Calculated properties

Formula & Space group & Functional & Result \\
\hline
C$_6$H$_{12}$Se$_2$ & P-1 & r²SCAN+D3(BJ) & volume of the conventional unit cell 414.0 Å³; number of formula units Z 2; volume per atom 10.35 Å³ \\
InSb$_2$S$_4$Cl & C2/m & r²SCANh & volume of the conventional unit cell 806.7 Å³; number of formula units Z 4; volume per atom 25.21 Å³ \\
InSb$_2$Te & P-3m1 & DFT (LDA) & volume of the conventional unit cell 253.6 Å³; number of atoms in the cell 8 \\
CsUSe3 & Pm-3m & r²SCAN+rVV10 & volume of the conventional unit cell 162.2 Å³; number of atoms in the cell 5 \\
ScAu$_4$Sn & F-43m & DFT (r2SCAN) & volume of the conventional unit cell (Z = 4) 476.7 Å³; volume per atom 19.86 Å³ \\
In$_2$Ga$_2$As$_3$P & C2 & DFT (LDA) & volume of the conventional unit cell 383.7 Å³; number of formula units Z 2; volume per atom 23.98 Å³ \\
RbAgSe & Cmcm & r²SCAN+rVV10 & volume of the conventional unit cell 373.2 Å³; number of formula units Z 4; volume per atom 31.10 Å³ \\
TaNi2Al & Immm & EAM (force field) & volume of the conventional unit cell 109.6 Å³; number of atoms in the cell 8 \\